hexagonal PbHf2N [P63/mmc] by SevenNet-0 (machine-learned potential) -> arithmetic mean of the Voigt and Reuss shear moduli 40.87 GPa, aggregate Young's modulus Y (VRH) 112.1 GPa, elastic constant C11 238.0 GPa, elastic constant C12 120.5 GPa, elastic constant C13 116.9 GPa, elastic constant C33 156.4 GPa
monoclinic SnSrN2O8 [C2/m] by QSGW -> calculated minimum direct band gap 6.587 eV